Computed values

CuAu-type GaInAs$_{2}$ was studied in PBE+D3, where its volume of the unit cell (4 atoms) equals 105.1 Å³. trigonal germanium diiodide (P-3m1) was studied in r²SCAN+D4, where its volume of the conventional unit cell equals 327.1 Å³ and its number of atoms in the cell equals 9. CuPtNiGa (P4/nmm) was studied in GGA-PBEsol, where its unit cell volume (Z = 2) equals 100.9 Å³. orthorhombic Pb$_{2}$MgCaP$_{4}$ (Aem2) was studied in GGA-PBEsol, where its unit-cell volume (32 atoms) equals 907.8 Å³. orthorhombic Fe$_{2}$SrO$_{3}$Cl$_{2}$ (Immm) was studied in r²SCAN+U, where its conventional cell volume equals 272.2 Å³ and its number of formula units Z equals 2. Within MACE-MPA-0 (machine-learned potential), hexagonal MoY$_{2}$N$_{2}$O$_{2}$ (P-6m2) is found to have a unit cell volume (7 atoms) of 101.7 Å³. monoclinic CrCoCs$_{2}$S$_{4}$ (C2/m) was studied in r²SCAN+rVV10, where its conventional cell volume equals 899.5 Å³ and its number of formula units Z equals 4. Within HSE, CuAuLi8 (I41/a) is found to have a volume of the conventional unit cell of 652.1 Å³, a number of atoms in the cell of 40 and a volume per atom of 16.30 Å³. Within HSE, tetragonal zinc hexafluorogermanate (P4$_{2}$nm) is found to have a cell volume V of 199.0 Å³ and a number of formula units Z of 2. orthorhombic Pd$_{10}$CaSr (Pmmm) was studied in r²SCAN, where its volume of the conventional unit cell equals 218.8 Å³, its number of formula units Z equals 1 and its volume per atom equals 18.23 Å³. Within LDA, tetragonal Al$_{3}$Ga$_{2}$Ta (P-4m2) is found to have a unit cell volume (6 atoms) of 97.99 Å³. Within rVV10, rock-salt lead selenide (Fm-3m) is found to have a cell volume of 243.2 Å³ and a number of atoms in the cell of 8. Within GGA-PBEsol, trigonal Zn$_{2}$CdMgO$_{4}$ (P3m1) is found to have a volume of the unit cell (8 atoms) of 103.1 Å³ and a volume per atom of 12.88 Å³. hexagonal WTa$_{2}$N$_{3}$ (P-62m) was studied in PET-OMAD-S (machine-learned potential), where its volume of the conventional unit cell equals 66.34 Å³ and its number of atoms in the cell equals 6. tetragonal RuMo$_{3}$ (P4/mmm) was studied in LDA, where its volume of the conventional unit cell (4 atoms) equals 58.75 Å³. Within PET-OMat-S (machine-learned potential), monoclinic Zn$_{2}$MgCa$_{3}$N$_{2}$As$_{2}$ (Pm) is found to have a unit cell volume of 188.4 Å³ and a number of atoms in the cell of 10.